Calculated properties

## Ca1 O4 Zn3 [No. 8]
AFQMC on cohesion (against r2SCAN) results
auxiliary-field quantum Monte Carlo correction to the cohesive energy: -0.06 eV atom⁻¹

## chalcopyrite CdGeAs2
AFQMC on cohesion (against r2SCAN+rVV10) results
auxiliary-field quantum Monte Carlo correction to the cohesive energy: -0.13 eV atom⁻¹